Calculated properties

r²SCAN+rVV10 gives C$_{14}$H$_{12}$CdN$_{8}$S$_{2}$ (P$\bar{1}$, No. 2) a unit cell volume (Z = 1) of 419.9 Å³ and a volume per atom of 11.35 Å³.
PBE+D3(BJ) gives Sb$_{4}$Se$_{3}$Te$_{3}$ (Pm, No. 6) a conventional cell volume of 585.5 Å³ and a number of atoms in the cell of 20.
r²SCAN+rVV10 gives Ba$_{6}$Zn$_{7}$F$_{26}$ (C2/m, No. 12) a unit cell volume (Z = 2) of 1079 Å³.
PBEsol predicts that La$_{4}$Ni$_{6}$Pt$_{2}$SiGe$_{7}$ (I$\bar{4}$2m, No. 121) has a unit cell volume of 680.9 Å³, a number of atoms in the cell of 40 and a volume per atom of 17.02 Å³.
PBE predicts that TaNbP$_{2}$ (Imm2, No. 44) has a unit-cell volume (8 atoms) of 127.6 Å³.
r2SCAN predicts that Ca$_{2}$Cu$_{2}$SiGe (P$\bar{6}$m2, No. 187) has a volume of the unit cell of 122.9 Å³ and a number of atoms in the cell of 6.
r2SCAN gives Ru$_{3}$Ge (P6$_{3}$/mmc, No. 194) a cell volume V of 110.7 Å³ and a number of formula units Z of 2.
PBEsol predicts that ZnRh2Ga (Fm-3m) has a unit cell volume (Z = 4) of 211.1 Å³.
PET-OMat-S (machine-learned potential) predicts that Ba$_{2}$Os$_{2}$O$_{7}$ (Fd$\bar{3}$m, No. 227) has a unit cell volume of 1276 Å³, a number of formula units Z of 8 and a volume per atom of 14.50 Å³.
r²SCAN+rVV10 gives La2WO4(TeO3)2 (C2/c) a unit cell volume (Z = 4) of 870.0 Å³.
r2SCAN gives Al2Cr2S5 (P1) a cell volume V (9 atoms) of 177.8 Å³ and a volume per atom of 19.75 Å³.
PBE gives TiGe (F$\bar{4}$3m, No. 216) a volume of the conventional unit cell (Z = 4) of 199.8 Å³.
PET-MAD-S 1.6 (machine-learned potential) predicts that Sb4AsPS4 (Cm) has a unit-cell volume of 498.4 Å³ and a number of atoms in the cell of 20.
r2SCAN gives CoMoN$_{2}$ (P6$_{3}$mc, No. 186) a volume of the unit cell of 82.27 Å³ and a number of atoms in the cell of 8.
r²SCAN+rVV10 predicts that K$_{2}$AgAuCl$_{6}$ (C2/m, No. 12) has a unit-cell volume (Z = 2) of 532.6 Å³ and a volume per atom of 26.63 Å³.
r²SCAN+rVV10 gives Ga8BiAs7 (F-43m) a conventional cell volume of 1506 Å³ and a number of atoms in the cell of 64.
r2SCAN gives LaPd$_{5}$Al$_{2}$ (I4/mmm, No. 139) a unit cell volume (16 atoms) of 264.3 Å³.
r2SCAN predicts that Y3C4 (P4/mnc) has a unit-cell volume (70 atoms) of 1054 Å³.
PBEsol predicts that Cu2InAlTe4 (I-42m) has a cell volume (16 atoms) of 450.4 Å³ and a volume per atom of 28.15 Å³.
SevenNet-0 (machine-learned potential) gives CaAg$_{2}$SiSe$_{4}$ (I$\bar{4}$2m, No. 121) a unit cell volume (Z = 2) of 395.5 Å³.
r2SCAN gives RhPt3Al3Si (R3) a unit cell volume (hexagonal axes, Z = 3) of 338.9 Å³.
r²SCAN+rVV10 predicts that K$_{2}$Na$_{6}$Ni$_{3}$Ga$_{4}$ (P$\bar{3}$m1, No. 164) has a unit cell volume of 900.9 Å³ and a number of atoms in the cell of 30.
r2SCAN predicts that Sc$_{4}$Po$_{3}$Te (Pm$\bar{3}$m, No. 221) has a unit cell volume (Z = 1) of 218.7 Å³ and a volume per atom of 27.34 Å³.
r2SCAN predicts that Fe$_{6}$NiPt (Cmmm, No. 65) has a conventional cell volume (16 atoms) of 197.4 Å³.